Computed values

1. stannite-type Cu2MgSnS4, Zn_Cu center, under the most favorable growth conditions for the defect: r²SCAN with HSE06 band edges (remark: further charges may be stable) defect formation energy E^f for a mid-gap Fermi level 0.39 eV
2. GaAl3O6 (R-3), V_Al center, 6c site (0, 0, 0.43), most favorable growth conditions for this defect: r²SCAN with HSE06 band edges defect formation energy E^f for a mid-gap Fermi level 2.23 eV
3. Ba2InGaO5 (Imma), Si_Ga center, under the most favorable growth conditions for the defect: r²SCAN with HSE06 band edges defect formation energy E^f for a mid-gap Fermi level 0.01 eV
4. Cs2I4O11 (P21/c), S_O center, defect on 4e at 0.4, 0.03, 0.61, at the chemical potentials of the phases the host would decompose to: r²SCAN with HSE06 band edges (remark: further charges may be stable) defect formation energy E^f for a mid-gap Fermi level 8.04 eV
5. HgZn2Te3 (Cc), V_Zn center, Wyckoff 4a (0.0, 0.25, 0.5), at the chemical potential limit that most favors the defect: r²SCAN+rVV10 with HSE06 band edges defect formation energy E^f for a mid-gap Fermi level 0.46 eV
6. PtI3 (C2/c), Se_I center, 8f (0.14, 0.1, 0.12), at equilibrium with the competing phases the host would decompose into: r²SCAN+rVV10 with HSE06 band edges defect formation energy E^f for a mid-gap Fermi level 0.78 eV
7. Cu2InGaTe2Se2 (C2), Si_Ga center, under the most favorable growth conditions for the defect: r²SCAN+rVV10 with HSE06 band edges defect formation energy E^f for a mid-gap Fermi level 0.63 eV
8. Ag3NbS4 (P-43m), W_Nb center, under the most favorable growth conditions for the defect: r²SCAN+rVV10 with HSE06 band edges defect formation energy E^f for a mid-gap Fermi level 1.66 eV
9. zircon-type YPO4, C_O center, under the most favorable growth conditions for the defect: r²SCAN with HSE06 band edges (remark: further charges may be stable) defect formation energy E^f for a mid-gap Fermi level 4.34 eV
10. TmAgSe2 (P212121), N_Se center, Wyckoff 4a (0.23, 0.98, 0.53), at the chemical potential limit that most favors the defect: r²SCAN with HSE06 band edges defect formation energy E^f for a mid-gap Fermi level 1.94 eV
11. AgCuO2 (C2/m), H_i center, assuming phase equilibrium with the bulk decomposition products: r²SCAN with HSE06 band edges defect formation energy E^f for a mid-gap Fermi level 0.62 eV
12. Rb2Te3 (Pnma), Sb on Te's site, site 4c at 0.38 0.25 0.17, in the growth that favours it most: r²SCAN+rVV10 with HSE06 band edges defect formation energy E^f for a mid-gap Fermi level 0.61 eV